Computed values

DD-r2SCANH gives RbLiSnCl6 (P312) (+1.6% (0001) biaxial strain, out-of-plane dimension fixed) a theoretical band gap of 6.74 eV.
PBEsol predicts that PtCdAgZn (P4mm) has a theoretical band gap of 0.00 eV.